Formula & Symmetry & Method & Result \\
\hline
tetragonal N5NbWZr & P4/mmm, tetragonal & DFT (r2SCAN) & cell volume V (Z = 2) 220.2 Å³ \\
tetragonal LaNb2O8Y & I-4, tetragonal & SevenNet-0 (machine-learned potential) & cell volume V 328.3 Å³; number of atoms in the cell 24 \\
tetragonal HgPb4S4Te & I4/m, tetragonal & DFT (PBEsol) & cell volume V 523.6 Å³; number of atoms in the cell 20; volume per atom 26.18 Å³ \\
monoclinic Ac4LaPt4 & C2/m, monoclinic & DFT (r2SCAN) & cell volume V 535.3 Å³; number of formula units Z 2 \\
Zr3W2 & I4/mmm & HSE03 & cell volume V 198.8 Å³; number of formula units Z 2 \\
AuSbS2 & C2/m & PET-MAD-S 1.6 (machine-learned potential) & cell volume V (Z = 2) 172.0 Å³ \\
cubic BIr6Sn2 & Fm-3m, cubic & DFT (r2SCAN) & cell volume V 526.7 Å³; number of formula units Z 4; volume per atom 14.63 Å³ \\
Tl4Ba3O5 & R3m & r2SCAN+rVV10 & cell volume V (hexagonal axes) 778.7 Å³; number of atoms in the cell 36; volume per atom 21.63 Å³ \\